With r2SCAN+rVV10, we obtain for orthorhombic Ag$_{3}$NbF$_{8}$ (C222, no. 21) a conduction-band effective mass of 13.00 m₀. With r2SCAN, we obtain for a randomly substituted solid solution of SrCu$_{0.267}$Ag$_{0.733}$SF (P4/nmm, no. 129) (remark: The cell didn't keep the structure that is given, since its atoms moved up to 1.4 Å from their sites, so its values are those of a distorted form) a volume of 18.8 A^3/atom. With r2SCAN+rVV10, we obtain for monoclinic fluorophenol (P2$_{1}$, no. 4) a formation energy relative to the convex hull of 235 meV atom⁻¹, an E$_{coh}$ of 5.08 eV/atom and a volumetric mass density of 1.56 g/cc. Calculations on trigonal CdZn$_{4}$Te$_{5}$ (P3m1, no. 156) with r2SCAN+rVV10 yield a formation energy from the elements of -0.51 eV/atom. With r2SCAN, we obtain for monoclinic V$_{4}$Cr$_{2}$Al$_{3}$C$_{3}$ (C2/c, no. 15) a V 3d orbital occupancy per atom of 3.9, a V 3d-band center vs. E$_{F}$ (occupied states) of -2.64 eV, a Cr 3d orbital occupancy per atom of 5.1, a Cr 3d-band center vs. E$_{F}$ (occupied states) of -2.55 eV, an Al 3p orbital occupancy per atom of 2.3 and an Al 3p-band center vs. E$_{F}$ (occupied states) of -3.53 eV. Calculations on mobile holes (h⁺) in orthorhombic SrCuScSe$_{2}$S (Cmcm, no. 63) with HSE06 with spin–orbit coupling yield a (PF/τ)_max (300 K, abs(S) ≥ 100 μV/K) of 4.3 ×10¹⁰ W/(m K² s) and a (PF/τ)_max (600 K, abs(S) ≥ 100 μV/K) of 17 ×10¹⁰ W/(m K² s). Calculations on rhombohedral Sr$_{6}$SiGeN$_{6}$ (R3, no. 146) with PBEsol yield a Sr$_{3}$GeN$_{3}$–Sr$_{3}$SiN$_{3}$ mixing energy (R$\bar{3}$ endmembers as reference) of -6.197 meV atom⁻¹. With r2SCAN+rVV10 with HSE06 band edges, we obtain for the rhombohedral Ti$_{2}$O$_{3}$(11$\bar{2}$0)/tetragonal AgYTe$_{2}$(101) interface (remark: this method failed a lab check: a barrier's change between two metals on one substrate) a barrier height Φ$_{Bn}$ of 0.493 eV and a barrier height Φ$_{Bp}$ of 0.944 eV. Calculations on a N-on-O substitution in orthorhombic Sr$_{2}$ZnO$_{3}$ (Pnma, no. 62) (Wyckoff position 4c at (0.02, 0.25, 0.4), growth conditions giving the defect its lowest formation energy) with r2SCAN with HSE06 band edges yield an E$_{form}$ (E$_{F}$ at midgap) of 2.24 eV. Calculations on tetragonal ScTi$_{2}$PtN (I4/mcm, no. 140) with r2SCAN yield an incompressibility of 189 GPa. With HSE06, we obtain for monoclinic Co$_{2}$TeSe$_{3}$ (C2/m, no. 12) a calculated fundamental gap including spin–orbit effects of 0.00 eV. With r2SCAN, we obtain for monoclinic Ag$_{2}$Au$_{3}$Ge (P2$_{1}$/m, no. 11) an average atomic basin volume of silver from Bader analysis of 16.0 Å3, an average atomic basin volume of gold from Bader analysis of 19.6 Å3 and an average atomic basin volume of germanium from Bader analysis of 14.9 Å3. Calculations on tetragonal ScW$_{2}$Al$_{4}$ (I4/mmm, no. 139) with r2SCAN yield an unscreened Drude plasma energy of 4.01 eV, a minimum principal-axis bare plasma energy ħω_p,min of 3.37 eV, a lowest volume plasmon energy E$_{p}$ of 17.77 eV, a solar absorptance α$_{s}$ (opaque) of 45 %, a visible transmittance T$_{vis}$ at a film thickness of 10 nm of 29 % and a width of the hyperbolic region of 0.00 eV. Calculations on the tetragonal TaRu(101)/rhombohedral LaAlO$_{3}$(11$\bar{2}$0) interface with r2SCAN+rVV10 with HSE06 band edges (remark: this method failed a lab check: a barrier's change between two metals on one substrate) yield a barrier height Φ$_{Bn}$ of 0.941 eV and a barrier height Φ$_{Bp}$ of 4.30 eV. With r2SCAN, we obtain for tetragonal CaCoPtGe$_{2}$ (I$\bar{4}$m2, no. 119) a Ge 4p orbital occupancy per atom of 3.2 and a Ge 4p-band center vs. E$_{F}$ (occupied states) of -3.63 eV. With r2SCAN+rVV10, we obtain for monoclinic C$_{14}$S$_{4}$F$_{8}$ (P2$_{1}$/c, no. 14) a m*$_{h}$,b of 4.8 m₀. Calculations on La on Sr's site in Sr2AlNbO6 (Fm-3m) with r2SCAN with HSE06 band edges (remark: further charges may be stable) yield a no-phonon line energy for hole trapping by the defect in charge state 0 of 3.95 eV, a Franck-Condon shift d$_{FC}$ for capture of a hole by a center of charge 0 of 0.86 eV, a mean phonon energy ħω for hole capture at q = 0 of 86 meV, a classical barrier ΔE$_{b}$ for non-radiative hole capture in the 0 charge state of 2.81 eV, an E$_{em}$ (radiative h⁺ capture, initial charge 0) of 3.10 eV and a 300 K emission peak width (FWHM) for capture of a VBM hole by the 0 charge state of 0.66 eV. With PBEsol+D3(BJ), we obtain for tetragonal B$_{3}$N$_{2}$As (100) (I$\bar{4}$m2, no. 119) (thickness t = 5.7 Å) (remark: doubtful: it includes the strain energy of another functional's geometry) a specific surface energy of 1.21 J m⁻². Calculations on MoS$_{2}$ monolayer covered by amorphous SiO$_{2}$ with r2SCAN (remark: a learned potential made the glass; this method failed its lab check) yield an insulator density of 2.308 g/cc and an ε$_{inf}$ (insulator) of 2.179. With HSE06, we obtain for cubic YFeF$_{6}$ (001) (Fm$\bar{3}$m, no. 225) (thickness t = 8.2 Å) a ⟨d$_{NN}$⟩ of 1.953 Å, a height difference between the highest and lowest nuclei in the film of 8.189 Å and a minimum atomic pair distance r$_{min}$ of 1.767 Å. Calculations on a (100)-cut slab of NbRh$_{5}$ (thickness ~8 Å, Mo replacing the outermost Nb atoms) with rev-vdW-DF2 yield a work function of 4.83 eV. Calculations on the Mössbauer hyperfine parameters of 193Ir in hexagonal YIrAs (P$\bar{6}$2m, no. 189) with r2SCAN yield a δ(Ir) relative to metallic Ir of -0.73 mm/s. Calculations on ZrNiCuSi2 (I-4m2) with SOGGA (remark: without LO-TO splitting) yield a highest phonon wavenumber at q = 0 (without LO–TO splitting) of 522 cm⁻¹. With r2SCAN with spin-orbit coupling, by independent particles and with the shift to HSE06's gap, we obtain for cinnabar-type mercury selenide (gap: HSE06, wavelength: 589, thickness: 500) a spread of the absorption onset energy E$_{onset}$ between polarisations (with SOC) of 0.01 eV, an α$_{SOC}$(589 nm) of 3.30 per μm, a solar cell efficiency limit η$_{max}$ at 500 nm absorber thickness including spin-orbit interaction of 25.4 % and a high-frequency dielectric constant in the independent-particle approximation with spin-orbit coupling of 9.82.